Within r2SCAN+U, Li4ZnFeO6 (No. 5) is found to have a spacing between the uppermost valence band and the next one of like spin of 0.06 eV. RbTcF5 (C2/c) was studied in r2SCAN, where its spacing between the uppermost valence band and the next one of like spin equals 0.60 eV. EuCrGeO5 (No. 55) was studied in r2SCAN+U, where its spacing between the uppermost valence band and the next one of like spin equals 0.00 eV. Within r2SCAN+U, AgCr(SeO3)2 (No. 33) is found to have a spacing between the uppermost valence band and the next one of like spin of 0.06 eV. alpha-Cu3V2O8 (P-1) was studied in r2SCAN, where its spacing between the uppermost valence band and the next one of like spin equals 0.25 eV. Within r2SCAN+U, Sr3Mn2HfO9 (No. 164) is found to have a spacing between the uppermost valence band and the next one of like spin of 0.01 eV.